DFT results

We ran r²SCAN + SOC on bowieite (Rh2S3) (remark: The undoped crystal's own electrons and holes change the coefficient by 10 μV/K or more up to 10¹⁹ per cm³ at 600 K and up to 10²⁰ at 900 K, and the second set's often at heavier doping and lower temperature too. Those values hang on the gap, and on giving electrons and holes the same relaxation time. r2SCAN usually makes a gap too narrow) and found that its undoped c-axis Seebeck coefficient at 300 K is 340 μV/K and its undoped c-axis Seebeck coefficient at 600 K is 112 μV/K.
When the nickel iron selenide Ni2FeSe4 (space group C2/m, No. 12) is calculated with r2SCAN, the Vzz at the Ni nucleus is 0.91 ×10²¹ V/m², the EFG asymmetry parameter η at the Ni site is 0.44, the Ni quadrupolar coupling constant CQ (absolute value) is 3.56 MHz, the Ni NQR frequency ν_NQR (highest line) is 1.84 MHz, the Vzz at the Fe nucleus is -3.53 ×10²¹ V/m² and the EFG asymmetry parameter η at the Fe site is 0.40.
When C4H14MnN8O6(010) surface (space group P-1, No. 2) (terminated by O (out of HO) over H (out of HO) and H, from the bulk band edges) is calculated with r²SCAN+rVV10, the VBM depth below vacuum is 5.48 eV.
When N on S's site in vysotskite (PdS) (space group P42/m) (in the growth that favours it most) is calculated with r²SCAN with HSE06 band edges, the charge-state +1 formation energy (EF at the VB maximum) is 3.69 eV, the charge-state 0 formation energy (EF at the VB maximum) is 3.62 eV and the charge-state -1 formation energy (EF at the VB maximum) is 4.41 eV.